Formula & Space group & Case & Theory & Remark & Result \\
\hline
MnFe$_{2}$Al$_{3}$ & #65 & - & HSE & - & cell volume per atom 13.9 Å³ per atom \\
LaZn4 on 6H-SiC(0001) & - & - & r2SCAN with HSE06 band edges & this method failed its lab check & Φ$_{Bn}$ 0.89 eV; Φ$_{Bp}$ 2.01 eV \\
Ba6Ag5In & Immm & - & r²SCAN & - & average net Bader charge per Ba atom 1.13 e; average net Bader charge per Ag atom -1.10 e; average net Bader charge per In atom -1.30 e \\
Bi$_{2}$Ti$_{3}$(PO$_{4}$)$_{6}$ & #146 & - & r²SCAN & - & first-order pressure coefficient of the electronic gap 46.2 meV/GPa; calculated band gap volume deformation potential -2.74 eV; calculated a$_{V}$ (lowest direct gap) -2.99 eV; bulk modulus under hydrostatic loading 59.3 GPa \\
W$_{3}$NbC$_{2}$N$_{2}$ & #25 & - & GGA-PBEsol & - & frequency of the lowest Γ-point optical mode (negative values denote imaginary frequencies) 117.0 cm^-1; λ$_{e}$-ph 0.431; conduction-electron mean free path at 300 K 7.924 nm \\
BaLaFe2O6 & P4/mmm & - & r2SCAN+U & metallic, and in good metals electrons carry most of the heat & B/G 1.81; v$_{l}$ 6.75 km/s; transverse sound velocity 3.81 km/s; Debye sound velocity v$_{D}$ 4.24 km/s; Debye temperature (Θ$_{D}$) 548 K; minimum lattice thermal conductivity 1.5 W/(m K) \\
BaPtSi$_{3}$ & #107 & neutral platinum-on-silicon antisite (PtSi) (5-fold site), 25-atom cell & r²SCAN & - & DOS within ~0.4 eV of E$_{F}$ 0.301 states/eV per atom \\
Ba$_{2}$ZnIn$_{4}$Ga$_{3}$ & #115 & - & r²SCAN & - & cell volume per atom 26.0 Å³ per atom \\
Zr$_{3}$Rh$_{5}$Si$_{2}$ & #127 & - & r²SCAN & - & resistivity–mean free path product along the worst axis 38.8 ×10⁻¹⁶ Ω m² \\
Pb$_{2}$CuS$_{3}$ & #71 & - & GGA-PBEsol & - & DOS within ~0.2 eV of E$_{F}$ 0.182 states/eV per atom; modulus of rigidity (Hill average) 27.49 GPa; aggregate Young's modulus Y (VRH) 71.71 GPa; Poisson's ratio (Voigt–Reuss–Hill average) 0.304; v$_{L}$ (polycrystal) 3.696 km/s; transverse elastic wave velocity in the polycrystal 1.960 km/s \\
Ta$_{2}$VAu$_{2}$ & #139 & - & r²SCAN & - & 5d-projected local density of states at the Fermi level per eV per tantalum atom 0.80; 3d-projected local density of states at the Fermi level per eV per vanadium atom 0.96; 5d-projected local density of states at the Fermi level per eV per gold atom 0.10 \\
As$_{4}$Se$_{2}$S$_{3}$ & #15 & - & revPBE0 & - & calculated lowest direct band-gap energy E$_{dir}$ 2.312 eV; 50th-percentile optical transition energy 5.628 eV \\
PdAlO$_{2}$ & #194 & - & HSE & - & calculated band-gap energy 0.00 eV \\
Mg2MnTeO6 & R3 & - & HSE & - & calculated band-gap energy 3.01 eV \\
Ga2AlIn2Sb5 & R3m & - & GGA-PBEsol & - & frequency of the lowest Γ-point optical mode (negative values denote imaginary frequencies) 27.41 cm^-1 \\
BaNiPuO6 & C2/c & - & r2SCAN+U & - & average Bader volume of Ba 26.1 Å3; average Bader volume of Ni 7.8 Å3; average Bader volume of Pu 13.1 Å3; average Bader volume of O 15.2 Å3 \\